Within r2SCAN meta-GGA, the (100) surface of Ca2V2O7 (P-1) (ending in O over O and O) is found to have an energy of filled surface states above the top of the valence band of 0.30 eV and a direction-averaged surface stress (tensile positive) of 1.2 N/m.
Within r2SCAN meta-GGA, the (0001) surface of Na2BaMg(PO4)2 (P-3) (ending in half a plane of Ba over O) is found to have an energy of filled surface states above the top of the valence band of 0.16 eV and a direction-averaged surface stress (tensile positive) of 1.0 N/m.